At the r2SCAN+rVV10 level, a (0001) slab of GST124 (GeSb2Te4) (space group R3m) shows an E_surf of 0.2 J/m².
At the HSE level, K2Na2ZrSe4 (space group C2/m) shows a calculated E_g^dir of 1.832 eV.
At the r2SCAN+rVV10 with HSE06 band edges level, Ccce AuSn4(010) on Fm-3m ScN(100) (remark: this method failed a lab check: a barrier's change between two metals on one substrate) shows a barrier height Φ_Bn of 0.454 eV and a barrier height Φ_Bp of 0.470 eV.
At the r²SCAN level, a (20-1) slab of Ba3Fe2PtO9 (space group C2/m) (a half layer of BaO termination above FeO2, BaO and PtO2) shows a WF of 4.3 eV.
At the HSE level, Rb2HfO3 (space group Cmcm) shows a calculated E_g (direct) of 5.08 eV.
At the GGA-PBEsol level, Mn3HgSe2Te2 (space group P3m1) (remark: not the ground state) shows a calculated E_gap of 0.0 eV.
According to MACE-MPA-0 (machine-learned potential), Bi substituting for Mo (site 2 of 2) in ZrMo2ReS8 (space group Pmm2) (1 in 4) (remark: doubtful: it includes the strain energy of another functional's geometry) has a substitutional energy of 4.0 eV.
According to the study of a defect (r2SCAN, against HSE06's band edges, with one trapped carrier's self-interaction removed), Lu on Ti's site in BaSr3Ti4O12 (space group I4mm) has a defect formation energy E_f (E_F at midgap, most favorable chemical potentials) of 0.86 eV.
At the r2SCAN+rVV10 level, Rb3ErTm2Te6 (space group C2/m) (remark: 4f levels left out) shows an energy above the convex hull of 0.0 meV/atom and a ρ of 5.89 g cm⁻³.
At the r2SCAN+rVV10 level, molybdenum trioxide (MoO3) (space group Cmcm) (no spin) shows a calculated E_gap of 1.8 eV. Experiment gives MoO3 (α) a band gap of 3.0 eV (approximate, reported values vary from 2.7 to 3.2 eV).
According to r²SCAN, CdSiN2 (space group I-42d) (remark: without LO-TO splitting) has an ω_max(Γ) of 921 cm⁻¹.
At the PET-OMat-S (machine-learned potential) level, CrMn8 (space group I4/mmm) shows a lowest zone-center optical phonon frequency (negative if imaginary) of 135.0 cm⁻¹.
At the HSE level, FeScIrO6 (space group P-31c) shows an ion-clamped dielectric constant of 8.64, a refractive index of 2.94, an optical anisotropy Δn of 0.022, a sub-bandgap reflectance of 0.242 and an electronic polarisability of 16.7 Å³ per formula unit.
According to r2SCAN+rVV10, a-Ge–Se–S (29 at.% Ge, 46 at.% Se and 25 at.% S) (remark: a learned potential made the glass) has an electronic dielectric constant of 5.49 and a static relative permittivity of 7.40.
At the GGA-PBEsol level, TaRhCuGa (space group F-43m) shows a lowest zone-center optical phonon frequency (negative if imaginary) of 121.9 cm⁻¹.
According to r²SCAN, Sc4CoAu3 (space group P4/mmm) has a ρλ product along the least favorable axis of 20.0 ×10⁻¹⁶ Ω m² and a spin polarization P of the electric current of 24 %.
According to r2SCAN and r2SCAN+rVV10, SiS (space group Cmc21) has a highest LO frequency of the IR-active modes of 596 cm⁻¹.
According to r²SCAN, La3Pt2AuIn3 (space group P-62m) has a lanthanum 5d occupation number per atom of 2.1, a mean energy of the filled lanthanum 5d states measured from the Fermi level of -2.47 eV, a lanthanum 4f occupation number per atom of 0.2, a mean energy of the filled lanthanum 4f states measured from the Fermi level of -1.81 eV, a platinum 5d occupation number per atom of 8.9 and a mean energy of the filled platinum 5d states measured from the Fermi level of -3.21 eV.
At the r2SCAN+rVV10 level, AgGaIBr3 (space group P1) shows an energy above the convex hull of 1 meV/atom, an atomisation energy per atom of 2.71 eV atom⁻¹, a ρ of 4.57 g cm⁻³ and an E_form (SOC) of -0.690 eV atom⁻¹.
According to GGA-PBEsol, TiCoPtAl (space group I-4m2) has an isotropic shear modulus μ (Hill approximation) of 79.18 GPa, a VRH Young's modulus of 210.6 GPa, a C11 of 257.3 GPa, a C12 of 181.9 GPa, a C13 of 169.1 GPa and a C33 of 303.9 GPa.
At the r²SCAN level, MgIr2Si (space group Cmcm) shows a N_5d(E_F) of Ir in states/(eV·Ir atom) of 0.97 and a N_3p(E_F) of Si in states/(eV·Si atom) of 0.22.
According to r2SCAN+rVV10, SiH4Te (space group Amm2) has a ΔE_f of 0.0 eV atom⁻¹.
At the r²SCAN level, ScPt3 (space group P63/mmc) shows a ρ of 16.45 g cm⁻³, an energy above the convex hull of competing phases of 76 meV/atom, an atomisation energy per atom of 6.31 eV atom⁻¹ and a density of states at the Fermi level of 0.84 per eV per atom.
At the r²SCAN level, TiVGeC (space group P-6m2) shows a N_3d(E_F) of Ti in states/(eV·Ti atom) of 0.69, a N_3d(E_F) of V in states/(eV·V atom) of 0.91, a N_4s(E_F) of Ge in states/(eV·Ge atom) of 0.020, a N_4p(E_F) of Ge in states/(eV·Ge atom) of 0.22 and a N_2p(E_F) of C in states/(eV·C atom) of 0.065.
According to GGA-PBEsol, AlCo2Cu5 (space group C2/m) has a ρ of 8.477 g cm⁻³, a ⟨d_NN⟩ of 2.486 Å, a unit cell dimension a of 7.997 Å, a b of 3.566 Å, a length of lattice vector c of 7.092 Å and a β angle of the conventional unit cell of 116.3 deg.
According to r²SCAN, Pt2TiSi (space group Cmcm) has a platinum 5d occupation number per atom of 8.9, a mean energy of the filled platinum 5d states measured from the Fermi level of -4.56 eV, a titanium 3d occupation number per atom of 2.8, a mean energy of the filled titanium 3d states measured from the Fermi level of -2.42 eV, a silicon 3p occupation number per atom of 3.0 and a mean energy of the filled silicon 3p states measured from the Fermi level of -5.21 eV.
According to GGA-PBEsol, Cs2SnHg2Te4 (space group C2/m) has a lowest zone-center optical phonon frequency (negative if imaginary) of 28.58 cm⁻¹.
At the r²SCAN level, Au migration by the vacancy mechanism in TiSi2 (space group Fddd) (C54, on Ti's site, paired with a vacancy of Ti) shows a [0 1 1] migration barrier of 4.42 eV, a highest TS energy among impurity hops of 1.22 eV and a three-dimensional diffusion barrier (upper limit) of 4.42 eV.
At the r2SCAN with HSE06 band edges level, Mg on Ga's site in AgCd2GaS4 (space group Pmn21) shows a (0/-1) charge transition level above the VBM of 0.58 eV and a (0/-1) charge transition level below the CBM of 1.64 eV.
At the r2SCAN with the coupling to phonons level, HfTa3Ir4Sn4 (space group P-43m) shows a r2SCAN Sommerfeld coefficient of 35.40 mJ/(mol K²).
According to r²SCAN, a (310) slab of Bi2GeO5 (space group Cmc21) (O termination above O) has an out-of-plane displacement of outer oxygen atoms (positive away from the slab centre) of -0.44 Å.
According to r²SCAN, Sr6MgRu2O12 (space group C2/m) has a modulus of rigidity (G) of 71.6 GPa, an E of 180 GPa, a negative ratio of transverse to axial strain of 0.26, a ρ of 5.43 g cm⁻³, a hydrostatic bulk modulus of 124 GPa and a universal anisotropic index of 0.04.